| compound | symmetry | method | result |
|---|---|---|---|
| Sn₂GeSi | P3m1, No. 156 | PBEsol | volume of the conventional unit cell 110.4 Å³; number of formula units Z 1 |
| Hg₇S₄Te₃ | R3m, No. 160 | PBEsol | unit cell volume (hexagonal axes) 1220 Å³; number of formula units Z 3 |
| Rb₂PdF₂Br₂ | Pmm2, No. 25 | optB88-vdW | volume of the conventional unit cell (Z = 1) 191.2 Å³; volume per atom 27.31 Å³ |
| Pd₅Hg | Cmmm, No. 65 | PET-OMat-S (machine-learned potential) | volume of the conventional unit cell 194.1 Å³; number of atoms in the cell 12 |
| Cs₆Cu₁₂ScTi₂Mo₂ReTe₈Se₁₂S₄ | Pm, No. 6 | r2SCAN | unit-cell volume (48 atoms) 1389 Å³ |
| IrSi₂ | Fm3̄m, No. 225 | LDA | cell volume V 179.7 Å³; number of atoms in the cell 12 |
| K2Na2TiTe4 | C222 | r2SCAN | volume of the unit cell 734.6 Å³; number of atoms in the cell 18; volume per atom 40.81 Å³ |
| CdZnAsCl | R3m, No. 160 | PBE+D3(BJ) | cell volume V (hexagonal axes, Z = 3) 322.8 Å³ |
| Ba₂MoSnAs₄ | Pnnm, No. 58 | r2SCAN | unit cell volume 1043 Å³; number of formula units Z 4 |
| CuCrTiS₄ | P4₁22, No. 91 | r²SCAN+rVV10 | volume of the unit cell (28 atoms) 485.0 Å³ |
| FeCoSi₄ | R3̄m, No. 166 | PBE | conventional cell volume (hexagonal axes) 232.7 Å³; number of formula units Z 3 |
| Ti₉Si₁₂Se₂S | Pmmn, No. 59 | r2SCAN | unit cell volume (48 atoms) 718.6 Å³ |
| MnCoPdNi | Pmm2 | MACE-MPA-0 (machine-learned potential) | unit cell volume 51.64 Å³; number of formula units Z 1; volume per atom 12.91 Å³ |
| Ca₂MgNi₄In₃ | P4̄m2, No. 115 | PBEsol | cell volume (10 atoms) 194.3 Å³; volume per atom 19.43 Å³ |
| Hg₂SiTe₄ | I4̄, No. 82 | r²SCAN+rVV10 | cell volume V (14 atoms) 448.7 Å³ |
| Y3ScO4Br4 | Amm2 | r²SCAN+rVV10 | cell volume V (24 atoms) 471.1 Å³ |
| In₅GaS₈ | I4̄, No. 82 | HISS | unit cell volume 646.6 Å³; number of formula units Z 2 |
| In₂Ga₂As₃Sb | P3m1, No. 156 | r²SCAN+rVV10 | conventional cell volume 215.2 Å³; number of formula units Z 1 |
| PtGa₅ | P2₁/m, No. 11 | r2SCAN | unit cell volume (Z = 8) 838.1 Å³ |
| Mg₂Au₂Ga | Fdd2, No. 43 | BEEF-vdW | conventional cell volume 775.7 Å³; number of atoms in the cell 40 |
| Mg2TaCu | I4/mmm | PBEsol | unit cell volume 271.0 Å³; number of atoms in the cell 16 |
| trigonal Se | P3121 | r2SCAN | unit cell volume (3 atoms) 85.85 Å³; volume per atom 28.62 Å³ |
| MgCN₂ | R3̄m, No. 166 | PET-MAD-S 1.6 (machine-learned potential) | unit cell volume (hexagonal axes) 87.49 Å³; number of formula units Z 3; volume per atom 7.291 Å³ |
| B₂TeSeS₂ | P1̄, No. 2 | LDA | conventional cell volume 267.6 Å³; number of formula units Z 2 |
| Eu6AgIn | P-6m2 | PBEsol | cell volume (8 atoms) 243.9 Å³; volume per atom 30.49 Å³ |
| Y₃Co₂ | Cmmm, No. 65 | r2SCAN | unit cell volume (Z = 2) 234.7 Å³ |
| Zr₄CN₃ | I4/mmm, No. 139 | AM05 | unit cell volume (Z = 2) 192.2 Å³ |
| Ta₃MoCo₂Cu₂ | P4mm, No. 99 | PBEsol | volume of the conventional unit cell (8 atoms) 111.8 Å³; volume per atom 13.98 Å³ |
| YPd | Cmcm, No. 63 | r2SCAN | unit cell volume 178.4 Å³; number of atoms in the cell 8 |
| MgCdS2 | P-4m2 | r2SCAN | cell volume 95.92 Å³; number of atoms in the cell 4; volume per atom 23.98 Å³ |
| Pt₂Pb | I4/mmm, No. 139 | r²SCAN+rVV10 | unit cell volume (6 atoms) 122.0 Å³; volume per atom 20.33 Å³ |
| RbK₂OI | P4/mmm, No. 123 | r²SCAN+rVV10 | conventional cell volume 153.1 Å³; number of atoms in the cell 5 |